[rVV10] GaGeTe [C2/m]: unit-cell volume = 349.9 Å³, number of formula units Z = 4
[PBEsol] TlCN₂ [P6₃/mmc]: unit-cell volume = 127.8 Å³, number of formula units Z = 2, volume per atom = 15.98 Å³
[r2SCAN] ordered Mg₀.₅Cd₀.₂₅Zn₀.₂₅S [P-4m2]: unit-cell volume = 180.1 Å³, number of atoms in the cell = 8
[r2SCAN] CuFeMn₂N [P4/mmm]: unit-cell volume = 58.35 Å³, number of atoms in the cell = 5
[r²SCAN+rVV10] CsGa2I7 [C2]: unit-cell volume (Z = 2) = 843.4 Å³, volume per atom = 42.17 Å³
[r2SCAN] GaInCuZr [Pmmm]: unit-cell volume = 70.68 Å³, number of formula units Z = 1
[r²SCAN+rVV10] LaPd3Ge [Imma]: unit-cell volume = 395.0 Å³, number of formula units Z = 4, volume per atom = 19.75 Å³
[PBEsol] Sn₂Pd₆Sc [P-62m]: unit-cell volume = 147.4 Å³, number of atoms in the cell = 9
[HSE12s] HfScGe₄ [Pm]: unit-cell volume = 108.1 Å³, number of formula units Z = 1
[PBEsol] Mn2PtNi [Cmmm]: unit-cell volume = 106.3 Å³, number of atoms in the cell = 8
[LDA] CdPbO3 [R-3]: unit-cell volume (hexagonal axes) = 412.0 Å³, number of formula units Z = 6
[PBEsol] Al₂GeTe [I-42d]: unit-cell volume = 425.0 Å³, number of formula units Z = 4
[r2SCAN] PdNi₂Mn [P4/mmm]: unit-cell volume = 49.88 Å³, number of atoms in the cell = 4
[r2SCAN] Co₉NbTaTi [P4mm]: unit-cell volume (Z = 1) = 137.9 Å³
[PET-MAD-S 1.6 (machine-learned potential)] WThB₄ [Cmmm]: unit-cell volume = 268.0 Å³, number of atoms in the cell = 24
[PBEsol] In₂Ag [Fm-3m]: unit-cell volume = 282.6 Å³, number of formula units Z = 4, volume per atom = 23.55 Å³